Simulation summary

Compound, Space group, Case, Functional, Result
Mg8Ga3Ge2, Cmmm, -, r2SCAN meta-GGA, elastic constant C44 38.6 GPa; elastic constant C55 24.4 GPa; elastic constant C66 37.8 GPa
CaLa2Si2, P4/mbm, "Zn substituting for Si, 1 in 12", r2SCAN meta-GGA, ΔE_sub 1.46 eV
Na2BeGeCl6, R3, -, r²SCAN+rVV10, energy above the convex hull 44 meV per atom; cohesive energy of the solid 3.43 eV per atom; crystal density 2.32 g/cm3
SrPt2In7, I4/mmm, -, r2SCAN meta-GGA, interband ε_2 at 0.5 eV 105; interband ε_2 at 0.75 eV 51; interband ε_2 at 1 eV 31; interband ε_2 at 1.25 eV 21; interband ε_2 at 1.5 eV 15; interband ε_2 at 2 eV 19
Mg3VRh4, P4/mmm, "neutral vanadium vacancy defect, 32-atom cell", r2SCAN meta-GGA, DOS near E_F (about ±0.4 eV) 0.519 states/eV per atom; total magnetic moment per cell 0.000 Bohr magnetons; maximum spin magnetic moment on a single atom 0.000 Bohr magnetons
Hf2NbO6, P21/c, -, r2SCAN meta-GGA, volume per atom 11.3 Å^3/atom
CdGa4Sb4S, R3m, -, HSE06 hybrid DFT, calculated E_g 0.76 eV
C4H5O2N3, P21, -, r2SCAN meta-GGA, r²SCAN bandgap excluding SOC 3.84 eV
Rb2PaNp2Se6, C2/m, -, r²SCAN+rVV10 shifted to the HSE06 gap, calculated absorption onset relative to the band gap 0.19 eV; optical absorption edge at 10 μm⁻¹ (direct transitions only) 2.53 eV; absorption coefficient at 589 nm from direct transitions 6.3 per μm; limiting efficiency of a 0.5-micrometre-thick solar cell based on the direct absorption spectrum 19.2 %
Ca3ZnO, Pm-3m, -, r²SCAN-L, volume per atom 22.0 Å^3/atom
ordered NaSe0.75S0.25, P3m1, -, PBE0, calculated E_g 2.33 eV
CaIr3Si7, R-3c, "(10-11) facet, top layer Si, then IrSi", r2SCAN meta-GGA, surface energy γ̄ (mean of top and bottom surfaces) 1.68 J/m²; tensile surface stress averaged over both faces and all in-plane directions 0.6 N/m